Calculated properties

## tetragonal MoO₅Si in P4/n, tetragonal
r2SCAN+U results
unit cell volume (Z = 2): 170.9 Å³
volume per atom: 12.21 Å³

## hexagonal Mn₃Si in P6₃/mmc, hexagonal
DFT (PBEsol) results
remark: not the ground state
conventional cell volume (8 atoms): 87.48 Å³
volume per atom: 10.93 Å³